Simulation summary

[r2SCAN+rVV10] CuRuO4 (space group #65): volume = 10 Å³/atom